First-principles data

Cl14KZr [P1]; r2SCAN+rVV10; magnetization M 0.06 Bohr magnetons per atom
Cu2VO3 [Amm2]; r2SCAN+U; magnetization M 0.17 Bohr magnetons per atom
tetragonal GaTaVO$_6$ [P4$_2$nm]; r2SCAN+U; magnetization M 0.00 Bohr magnetons per atom
orthorhombic K$_2$Au$_3$ [Immm]; DFT (r2SCAN); magnetization M 0.00 Bohr magnetons per atom
NpCo2 [Fd-3m]; PBEsol+SOC; magnetization M 0.56 Bohr magnetons per atom
orthorhombic FePdPt$_2$O$_6$ [Cmmm]; r2SCAN+U; magnetization M 0.00 Bohr magnetons per atom
monoclinic HgIrBr$_6$ [C2/m]; r2SCAN+rVV10; magnetization M 0.00 Bohr magnetons per atom
CaFeRuGe2 [I-4m2]; DFT (PBEsol); magnetization M 0.36 Bohr magnetons per atom